Computed values

compound; space group; functional; magnetization M [μ_B/atom]
HfGeTe4; Cmc21; r2SCAN+D4; 0.00